SevenNet-0 (machine-learned potential) gives Ag4CuRh [Pmmm, No. 47] an E_f of 0.18 eV per atom.

r2SCAN gives Ga5Zn3Ba2 [Ibam, No. 72] a width of the photon-energy range with hyperbolic dispersion of 0.00 eV and a mean interband ε″ (800–2500 nm) of 28.

MACE-MPA-0 (machine-learned potential) predicts that CoSiP2 [C2, No. 5] has a volume per atom of 16.4 Å3/atom.

r²SCAN+rVV10 with HSE06 band edges predicts that HfO2(100) (Pca21) on Ba4Sb2O(001) (I4/mmm) has a valence band offset of HfO2 with respect to Ba4Sb2O of -3.93 eV and a conduction band offset of HfO2 with respect to Ba4Sb2O of 1.16 eV.

r²SCAN+U gives NiZnGeO4 [P4122, No. 91] (calculated at 600 K) a κ_lat of 9.4 W/mK, a phonon thermal conductivity of the isotopically pure crystal of 9.5 W/mK, a lattice thermal conductivity at a grain size of 100 nm of 5.5 W/mK, a phononic thermal diffusivity of 2.5 mm²/s, a volumetric specific heat at constant volume of 3.73 MJ/(m³ K) and an anharmonic linewidth/frequency (heat-capacity-weighted, %) of 2.6.

r²SCAN+rVV10 gives gadolinium sesquichloride (Gd2Cl3) [C2/m, No. 12] (calculated at 600 K) a phonon thermal conductivity along the a axis of 1.1 W/mK, a κ_lat (b axis) of 2.6 W/mK and a κL along c of 0.99 W/mK.

HSE06 predicts that interstitial Cu in amorphous HfSiO4 (remark: this method missed its lab check; a learned potential made the glass; often inside a band) has a standard deviation of the vertical +1 → +2 trap level above the valence band edge, taken over sites of 0.14 eV.

As measured, IrO2 (tetragonal, P42/mnm) has a cohesive energy of 4.6736 eV per atom (0 K). r2SCAN predicts that pyrite iridium dioxide has a density of states at the Fermi level with spin-orbit coupling of 0.60 per eV per atom and a cohesive energy including spin-orbit coupling of 4.92 eV per atom.